First-principles data

When vanadium(II) oxide (#166) is calculated with HSE06, the maximum on-site magnetic moment is 2.12 μB and the net magnetization is 0.00 T. When Th5Pt4Cd (Pbam) is calculated with r2SCAN, the maximum on-site magnetic moment is 0.10 μB, the net magnetization is 0.03 T and the absolute DOS spin polarization at EF is 7 %. When LiVHAs2O8 (#7) is calculated with r²SCAN+U, the maximum on-site magnetic moment is 0.78 μB, the net magnetization is 0.08 T and the energy of the lowest non-ferromagnetic order relative to the ferromagnetic state is 1 meV per magnetic atom. We ran r2SCAN on Ni3Fe5Y2B2 (#183) and found that its maximum on-site magnetic moment is 2.93 μB, its net magnetization is 0.00 T, its absolute DOS spin polarization at EF is 0.00 % and its energy of the lowest non-ferromagnetic order relative to the ferromagnetic state is -12 meV per magnetic atom. We ran HSE06+D3 on Mn3ZnCu2O8 (#212) and found that its maximum on-site magnetic moment is 2.68 μB, its net magnetization is 0.75 T and its energy of the lowest non-ferromagnetic order relative to the ferromagnetic state is 10 meV per magnetic atom. We ran r2SCAN on Cu3Zn2O5 (P2) and found that its maximum on-site magnetic moment is 0.60 μB, its net magnetization is 0.03 T and its energy of the lowest non-ferromagnetic order relative to the ferromagnetic state is -54 meV per magnetic atom. We ran r²SCAN+U on MnAlZrO5 (P21/c) and found that its maximum on-site magnetic moment is 3.36 μB and its energy of the lowest non-ferromagnetic order relative to the ferromagnetic state is -20 meV per magnetic atom. When Al2Fe6C (#123) is calculated with r2SCAN (remark: the magnetic order is undecided), the maximum on-site magnetic moment is 2.70 μB, the net magnetization is 0.62 T, the absolute DOS spin polarization at EF is 14 % and the energy of the lowest non-ferromagnetic order relative to the ferromagnetic state is -36 meV per magnetic atom. We ran r²SCAN+rVV10 on RuNbS4 (#1) (remark: the magnetic order is undecided) and found that its maximum on-site magnetic moment is 0.23 μB, its net magnetization is 0.01 T, its absolute DOS spin polarization at EF is 0.00 % and its energy of the lowest non-ferromagnetic order relative to the ferromagnetic state is -1 meV per magnetic atom. When RuGdBa2O6 (#225) is calculated with r2SCAN, the maximum on-site magnetic moment is 6.82 μB, the net magnetization is 0.00 T and the energy of the lowest non-ferromagnetic order relative to the ferromagnetic state is -44.4 meV per magnetic atom. When GaFe8Ta3 (#156) is calculated with r2SCAN, the maximum on-site magnetic moment is 2.46 μB, the net magnetization is 1.16 T, the absolute DOS spin polarization at EF is 10 % and the energy of the lowest non-ferromagnetic order relative to the ferromagnetic state is 10 meV per magnetic atom. We ran optB86b-vdW on La2N (#166) (remark: the magnetic order is undecided) and found that its maximum on-site magnetic moment is 0.03 μB, its net magnetization is 0.04 T and its absolute DOS spin polarization at EF is 6 %. When CoZnS2 (#115) is calculated with r2SCAN, the maximum on-site magnetic moment is 2.27 μB, the net magnetization is 0.00 T and the energy of the lowest non-ferromagnetic order relative to the ferromagnetic state is -128 meV per magnetic atom. When GaCo3Zr2 (#194) is calculated with r2SCAN, the maximum on-site magnetic moment is 1.58 μB, the net magnetization is 0.00 T, the absolute DOS spin polarization at EF is 0.00 % and the energy of the lowest non-ferromagnetic order relative to the ferromagnetic state is -16 meV per magnetic atom. When AlMnBO5 (#62) is calculated with r²SCAN+U, the maximum on-site magnetic moment is 2.61 μB, the net magnetization is 0.47 T and the energy of the lowest non-ferromagnetic order relative to the ferromagnetic state is 1 meV per magnetic atom. We ran r2SCAN on CrIr2Ag (P63/mmc) and found that its maximum on-site magnetic moment is 2.13 μB, its net magnetization is 0.00 T, its absolute DOS spin polarization at EF is 0.00 % and its energy of the lowest non-ferromagnetic order relative to the ferromagnetic state is -132 meV per magnetic atom. We ran r2SCAN on Mn2TaB4 (#71) and found that its maximum on-site magnetic moment is 2.36 μB, its net magnetization is 0.88 T, its absolute DOS spin polarization at EF is 19 % and its energy of the lowest non-ferromagnetic order relative to the ferromagnetic state is 61 meV per magnetic atom. When GaCr(BO3)2 (R-3) is calculated with r2SCAN, the maximum on-site magnetic moment is 2.46 μB, the net magnetization is 0.41 T and the energy of the lowest non-ferromagnetic order relative to the ferromagnetic state is 1 meV per magnetic atom. When Fe7Au2Al (Pmma) is calculated with r2SCAN (remark: the magnetic order is undecided), the maximum on-site magnetic moment is 3.12 μB, the net magnetization is 1.66 T, the absolute DOS spin polarization at EF is 55 % and the energy of the lowest non-ferromagnetic order relative to the ferromagnetic state is 3 meV per magnetic atom. When FeHfO3 (Pnma) is calculated with r²SCAN+U, the maximum on-site magnetic moment is 3.37 μB, the net magnetization is 0.00 T and the energy of the lowest non-ferromagnetic order relative to the ferromagnetic state is -43 meV per magnetic atom. We ran r2SCAN on Cu3GdO3 (#56) and found that its maximum on-site magnetic moment is 6.84 μB, its net magnetization is 0.00 T and its energy of the lowest non-ferromagnetic order relative to the ferromagnetic state is -5 meV per magnetic atom. We ran r²SCAN+rVV10 on CuMoTe2S6 (P21/m) and found that its maximum on-site magnetic moment is 0.64 μB, its net magnetization is 0.00 T and its absolute DOS spin polarization at EF is 0.00 %. When Al2Fe6B (#189) is calculated with r2SCAN, the maximum on-site magnetic moment is 2.62 μB, the net magnetization is 1.63 T, the absolute DOS spin polarization at EF is 67 % and the energy of the lowest non-ferromagnetic order relative to the ferromagnetic state is 44 meV per magnetic atom. We ran r2SCAN on Be2IrMn (#225) and found that its maximum on-site magnetic moment is 3.35 μB, its net magnetization is 0.00 T, its absolute DOS spin polarization at EF is 0.00 % and its energy of the lowest non-ferromagnetic order relative to the ferromagnetic state is -27 meV per magnetic atom.